Simulation summary

LaNi2B3 in C2/m, monoclinic was studied in PBE, where its magnetic moment equals 0.00 μB per atom.